Calculated properties

We ran DFT-r2SCAN on Ca₂NiN₂ (I4/mmm) and found that its conventional cell volume is 153.0 Å³ and its number of atoms in the cell is 10.
When Mg₂Y₃Au₃Zn (Amm2) is calculated with PET-OMat-S (machine-learned potential), the conventional cell volume is 401.7 Å³ and the number of formula units Z is 2.
When tin(II) oxide (Cmcm) is calculated with HSE06+D3, the conventional cell volume is 159.2 Å³ and the number of formula units Z is 4.
We ran r2SCAN+rVV10 on BaBO₂Cl (P2₁) and found that its conventional cell volume (Z = 2) is 186.9 Å³ and its volume per atom is 18.69 Å³.
We ran PET-OMat-S (machine-learned potential) on WHfO4 (P213) and found that its conventional cell volume is 262.0 Å³ and its number of atoms in the cell is 24.
When La2PbS4 (I-42d) is calculated with DFT-PBE, the conventional cell volume (28 atoms) is 684.5 Å³ and the volume per atom is 24.45 Å³.
When TaRh₂Al₃ (P4/mmm) is calculated with DFT-r2SCAN, the conventional cell volume (6 atoms) is 85.84 Å³.
When Sc₂TeS (R3m) is calculated with PET-OMAD-S (machine-learned potential), the conventional cell volume (hexagonal axes) is 245.0 Å³ and the number of formula units Z is 3.
When α-copper indium selenide is calculated with DFT-r2SCAN, the conventional cell volume is 393.2 Å³ and the number of atoms in the cell is 16.
When BaSrZrGeO₆ (F4̄3m) is calculated with DFT-PBEsol, the conventional cell volume is 510.2 Å³ and the number of atoms in the cell is 40.
We ran DFT-r2SCAN on magnesium thioindate (Imma) and found that its conventional cell volume is 623.6 Å³ and its number of atoms in the cell is 28.
We ran r2SCAN+rVV10 on zinc diarsenide (I4₁22) and found that its conventional cell volume (12 atoms) is 252.8 Å³.
We ran DFT-r2SCAN on BaPtAu₄ (P6/mmm) and found that its conventional cell volume is 258.7 Å³ and its number of atoms in the cell is 12.
We ran DFT-PBEsol on γ-caesium lead triiodide and found that its conventional cell volume is 875.0 Å³, its number of formula units Z is 4 and its volume per atom is 43.75 Å³.
We ran MS2 on PbTiO₂S (P4/mmm) and found that its conventional cell volume is 76.61 Å³ and its number of atoms in the cell is 5.
We ran DFT-r2SCAN on InB₄Sb₅ (Imm2) and found that its conventional cell volume (Z = 2) is 415.9 Å³.
We ran r2SCAN+rVV10 on CaSb₂P (P4mm) and found that its conventional cell volume is 111.6 Å³ and its number of atoms in the cell is 4.
When VCu₃ (Fm3̄m) is calculated with r2SCAN+rVV10, the conventional cell volume is 188.4 Å³ and the number of atoms in the cell is 16.
We ran AM05 on ZrCd2Al (Fm-3m) and found that its conventional cell volume (Z = 4) is 314.0 Å³.
When GaSb₂BN₄ (Pmm2) is calculated with rev-vdW-DF2, the conventional cell volume is 115.6 Å³, the number of formula units Z is 1 and the volume per atom is 14.45 Å³.
When orthorhombic ZnSnN2 (Pna21) is calculated with PET-MAD-S 1.6 (machine-learned potential), the conventional cell volume is 215.5 Å³ and the number of atoms in the cell is 16.
When Y₂PtO₅ (P3m1) is calculated with DFT-r2SCAN, the conventional cell volume (32 atoms) is 413.4 Å³.
When Ac₂SeS₂ (Pnma) is calculated with r2SCAN+D4, the conventional cell volume (Z = 4) is 568.2 Å³.
We ran r2SCAN+rVV10 on Zn₅SeS₄ (R3m) and found that its conventional cell volume (hexagonal axes) is 598.2 Å³ and its number of formula units Z is 3.
We ran DFT-HSE06 on HfTa₂MoC₃ (Cm) and found that its conventional cell volume (Z = 2) is 171.4 Å³ and its volume per atom is 12.24 Å³.
When Ti3ZnGa3Ge2 (P-62m) is calculated with MACE-MPA-0 (machine-learned potential), the conventional cell volume is 143.2 Å³ and the number of formula units Z is 1.
When HfZrAg₂Cu₂Al₂ (P4̄m2) is calculated with DFT-r2SCAN, the conventional cell volume is 131.0 Å³ and the number of formula units Z is 1.
We ran DFT-r2SCAN on UAuGa (P6₃/mmc) and found that its conventional cell volume (6 atoms) is 118.5 Å³ and its volume per atom is 19.75 Å³.
When cubic lutetium dihydride is calculated with DFT-r2SCAN, the conventional cell volume (12 atoms) is 125.3 Å³ and the volume per atom is 10.44 Å³.
We ran CHGNet 0.3.0 (machine-learned potential) on titanium(II) fluoride (Fm3̄m) and found that its conventional cell volume is 139.8 Å³ and its number of formula units Z is 4.
When CaSc₂HfO₆ (R3̄) is calculated with DFT-PBEsol, the conventional cell volume (hexagonal axes) is 413.5 Å³ and the number of atoms in the cell is 30.
We ran DFT-HSE06 on wurtzite BeTe (P63mc) and found that its conventional cell volume (4 atoms) is 89.36 Å³ and its volume per atom is 22.34 Å³.